Q: What does r2SCAN meta-GGA give for Y₂Ir₅P₂ (P4/mmm, no. 123) (remark: metallic, and in good metals electrons carry most of the heat)?
A: The ratio of bulk to shear moduli (K/G) is 1.70, the longitudinal speed of sound is 5.12 km s⁻¹, the shear wave velocity is 2.94 km s⁻¹, the mean sound speed is 3.26 km s⁻¹, the Debye temperature is 385 K and the minimum lattice thermal conductivity κ_min is 0.96 W m-1 K-1.

Task: estimate the r2SCAN meta-GGA result for Ba2GaSn2 (C2/m).
Answer: electric field gradient (EFG) Vzz at gallium nuclei -1.22 ×10²¹ V/m², EFG asymmetry (Ga) 0.97, magnitude of the Ga quadrupole coupling constant 5.04 MHz and highest ν_NQR(Ga) 2.89 MHz

Task: estimate the r2SCAN+rVV10 result for 189Os Mössbauer spectroscopy of CuOsBr₆ (C2/m, no. 12).
Answer: δ(Os) relative to the ¹⁸⁹Ir source 1.06 mm/s

Task: estimate the r2SCAN+rVV10 result for tetragonal Pt₂Si (101)/cubic Ir (111).
Answer: work of separation W_sep 3.21 J/m2, smallest cross-interface atomic separation 2.53 Å and work function of Pt₂Si minus that of Ir -0.54 eV

Task: estimate the HSE06 hybrid DFT result for Sc₂Ir₄SnGe (P4/nmm, no. 129) (remark: doubtful).
Answer: density of electronic states g(E) within roughly 0.4 eV on either side of the Fermi level 0.125 states/eV per atom

Q: What does r2SCAN meta-GGA give for Pb2CdSnS4 (Pmm2)?
A: The heat of formation is -0.59 eV per atom.

Task: estimate the r2SCAN meta-GGA result for AgMg(CO₃)₂ (P-1, no. 2) (T = 300 K).
Answer: 100 × F_cubic/F_harmonic at classical thermal displacements 14, 4ph percentage of the scattering rate of heat-carrying modes 11 and percentage of lattice thermal conductivity from wave-like tunnelling 4

Q: What does r2SCAN meta-GGA give for TaWMo₁₄ (P4/mmm, no. 123)?
A: The length of lattice vector a is 6.320 Å and the unit-cell parameter c is 6.320 Å.

Task: estimate the HSE06+D3(BJ) result for C₆N₆O₃ (P2₁, no. 4) ((001) biaxial strain, ε = +2.25%) (remark: doubtful: the cell may not be fully relaxed).
Answer: electron band mass 2.53 m0

Q: What does HSE06 hybrid DFT give for a neutral Al antisite on the In site (Al_{In}) in Sc₂InAlN₄ (Cmmm, no. 65) (48-atom host supercell, chemical potentials taken from the elemental phases) (remark: doubtful: it includes the strain energy of another functional's geometry)?
A: The formation energy is -2.50 eV.

Task: estimate the r2SCAN+U+rVV10 result for MnH₁₀C₈O₁₂ (P-1, no. 2).
Answer: me* along a 1.1 m0 and conduction-band effective mass 2° off the ac-plane normal 33 m0

Q: What does r2SCAN+U shifted to the HSE06 gap give for TlCoGaO4 (Imma)?
A: The a-axis refractive index at 589 nm is 2.29, the RI at 589 nm (along b) is 2.28 and the refractive index for 589 nm light polarised parallel to the c-axis is 2.31.